Calculated properties

Calculations on Co3Fe2Ni2Pd (Pmm2) with WC (remark: another spin order may be lower) yield a magnetic moment of 12.07 μB/formula unit.